ZrNi₃As₂ in C2/m, no. 12 by r²SCAN => volume 13.9 Å³/atom
In5N2P2Sb in I-4m2 by PET-OMat-S (machine-learned potential) => formation energy 0.07 eV/atom
cubic Laves phase LaPt₂ by r²SCAN => lowest optical phonon at the zone centre (negative if imaginary) 54.78 cm⁻¹
Sc₆MnAl₂ in P-62m, no. 189 by r²SCAN => nearest neighbours (Sc–Mn) 2.78 Å, nearest neighbours (Sc–Al) 3.00 Å